Simulation summary

Calculations on Tl2BiGaO4 [Pmn21] with r²SCAN+rVV10 yield a hole eff. mass (a direction) of 0.61 m0, a mh* (∥ b) of 2.1 m0 and a mh* along c of 2.5 m0.
Calculations on monoclinic Ba2Np3S8 (barium neptunium sulfide) [C2/m, No. 12] with r²SCAN+rVV10 yield an enthalpy of formation of -2.02 eV per atom.
With r²SCAN+rVV10, we obtain for a (001)-oriented tetragonal ordered Mg0.4Cd0.6Se surface [I-4m2, No. 119] (terminated by a half layer of Cd over Se, Mg, Se, Cd, Se and Cd) a mean of the two principal surface stresses (tension positive) of -0.1 N/m.
Calculations on tetragonal Mg3BN3 (magnesium boron nitride) [P4/mmm, No. 123] (+2% biaxial strain in the (001) plane) with DFT-LDA yield an energy difference ΔE with respect to the unstrained lattice of 6.893 meV/atom and an average of the two in-plane principal stresses (tension taken as positive) of 5.475 GPa.
Calculations on tetragonal AlGaSe5 (aluminum gallium selenide) [I-4, No. 82] with HSE06 hybrid DFT yield a C33 of 90.01 GPa, a C44 of 18.09 GPa, a Poisson's ratio from the Hill-averaged bulk and shear moduli of 0.105, a longitudinal wave speed cL in a polycrystal of 3.285 km/s, a polycrystalline transverse sound velocity of 2.183 km/s and a Debye temperature ΘD from the average sound velocity of 241.8 K.
Calculations on cubic O8SiSn6 [F-43m, No. 216] with r2SCAN meta-GGA yield an occupation n_5s per Sn atom of 1.6, an occupied Sn 5s band centre relative to the VBM of -4.64 eV, an occupation n_5p per Sn atom of 1.2, an occupied Sn 5p band centre relative to the VBM of -3.48 eV, an occupation n_3p per Si atom of 0.9 and an occupied Si 3p band centre relative to the VBM of -5.67 eV.
With r²SCAN with HSE06 band edges, we obtain for the N vacancy in monoclinic Ge2N6Sr5 [C2/c, No. 15] (site 8f at 0.22 0.07 0.44) an emission linewidth at 300 K for electron capture by the +2 charge state of 0.49 eV.
With r²SCAN+U, we obtain for triclinic Nb3NiO24P6 [P1, No. 1] a bulk modulus B of 56 GPa.